## V6Mg4N12Te [I-43m]
derived from first-order quasi-harmonic phonons in HSE06 (with r2SCAN's k-mesh correction) results
thermoelastic relaxation strength at 300 K (HSE06): 1.51 parts per thousand